Calculated properties

Q: What does a fit to the RPA's screening (on r2SCAN's bands) give for ScAlO3 (space group P63/mmc)?
A: The inverse range of the screening is 1.46 Å⁻¹.

Task: estimate the a fit to the RPA's screening (on r2SCAN's bands) result for Ag2AlBSe4 (space group I-4).
Answer: inverse range of the screening 1.25 Å⁻¹